Simulation summary

ullmannite-type IrSbSe, (001) surface, 12.4 Å thick by DFT-PBEsol -> specific surface energy 1.29 J/m^2
Na13Ta3W2Se20 (Cc), (20-3) surface by r²SCAN+rVV10 (remark: may be polar) -> specific surface energy 0.34 J/m^2
tetragonal Ti2RuB2 (P4/mbm), (100) surface, 8.7 Å thick by HISS (remark: doubtful: it includes the strain energy of another functional's geometry) -> specific surface energy 4.24 J/m^2
orthorhombic thallium tetrathiophosphate (Tl3PS4) (Pnma), (011) surface, outermost layer S, subsurface Tl by r²SCAN+rVV10 -> specific surface energy 0.27 J/m^2
SrZnSn2 (P21/m), (10-1) surface by DFT-r2SCAN -> specific surface energy 0.57 J/m^2
orthorhombic RhPd4Ga2Ge (Pbam), (041) surface by r²SCAN+rVV10 -> specific surface energy 1.55 J/m^2
rhombohedral CuAl4 (R-3m), (10-11) surface, 9.7 Å thick by DFT-r2SCAN -> specific surface energy 1.03 J/m^2
La2Rh2Au (P4/mbm), (100) surface, 11.1 Å film by DFT-PBEsol -> specific surface energy 1.27 J/m^2
orthorhombic HoPt (Pnma), (101) surface by DFT-r2SCAN -> specific surface energy 1.35 J/m^2
V3CoNi2 (P4/mmm), (110) surface, 7.1 Å film by DFT-PBEsol -> specific surface energy 3.02 J/m^2
cubic CrAl7 (Fm-3m), (211) surface by DFT-r2SCAN -> specific surface energy 1.23 J/m^2
hexagonal ThFe3Al2 (P6/mmm), (11-21) surface by DFT-r2SCAN -> specific surface energy 1.68 J/m^2
orthorhombic BaAg2P4 (Fddd), (133) surface by r²SCAN+rVV10 -> specific surface energy 0.72 J/m^2
double perovskite strontium yttrium tantalate, (11-1) surface by DFT-r2SCAN -> specific surface energy 1.21 J/m^2
monoclinic ordered Hg0.6Zn0.4Te (C2), (100) surface, 15.0 Å thick by DFT-r2SCAN -> specific surface energy 0.41 J/m^2
KSmPdO3 (C2/m), (100) surface, 6.3 Å film by MACE-MPA-0+D3(BJ) (machine-learned potential) -> specific surface energy 0.86 J/m^2
orthorhombic strontium pyrotantalate (Sr2Ta2O7) (Cmcm), (100) surface, outermost layer Sr2Ta2O7, subsurface Sr2Ta2O7 by DFT-r2SCAN -> specific surface energy 1.27 J/m^2
rhombohedral CaVO3 (R-3c), (01-18) surface, outermost layer O, subsurface CaVO by DFT-r2SCAN -> specific surface energy 1.00 J/m^2
rhombohedral Nd2Ga2Te (R-3m), (10-17) surface by DFT-r2SCAN -> specific surface energy 0.99 J/m^2
omega-phase zirconium, (11-22) surface by r²SCAN+D4 -> specific surface energy 1.88 J/m^2 [experiment: Zr (α (hcp), P63/mmc): mean surface energy = 1.9 J/m²]
titanite-type CaGe2O5 (C2/c), (10-1) surface, outermost layer half a layer of GeO2, subsurface O by DFT-r2SCAN -> specific surface energy 1.06 J/m^2
monoclinic scandium orthoniobate (ScNbO4) (C2/c), (010) surface, 10.5 Å thick by r²SCAN+D3(BJ) (remark: doubtful: the cells may differ in a second way, such as a distortion that only some of them made, so their differences needn't come from the stated change) -> specific surface energy 1.30 J/m^2
cubic Ti2Ni21B6 (Fm-3m), (111) surface, spin-restricted by DFT-r2SCAN -> specific surface energy 2.48 J/m^2
trigonal Mg3H4O (P3m1), (0001) surface by DFT-r2SCAN -> specific surface energy 0.03 J/m^2
YPdBC (P4/nmm), (100) surface, 9.3 Å film by r²SCAN+D3(BJ) -> specific surface energy 2.20 J/m^2
hexagonal WCoP2 (P63/mmc), (10-10) surface, outermost layer P, subsurface WCo by DFT-r2SCAN -> specific surface energy 2.17 J/m^2
BaRh2Ge2 (I4/mmm), (101) surface, 3.9 Å film by PET-OMAD-S (machine-learned potential) -> specific surface energy 1.25 J/m^2
monoclinic BaSnS3 (P21/c), (011) surface by r²SCAN+rVV10 -> specific surface energy 0.46 J/m^2
tetragonal Sc4ZrAu5 (P4/m), (101) surface by DFT-r2SCAN -> specific surface energy 1.44 J/m^2
α-ThSi2-type lanthanum disilicide, (112) surface, outermost layer Si, subsurface La by DFT-r2SCAN -> specific surface energy 0.76 J/m^2
triclinic BaFe2IrO6(O2) (P-1), (001) surface, outermost layer half a layer of Ba, subsurface O by DFT-r2SCAN -> specific surface energy 0.39 J/m^2
Ba6NiHf5O18 (R-3m), (10-11) surface, no spin by r²SCAN+rVV10 -> specific surface energy 1.45 J/m^2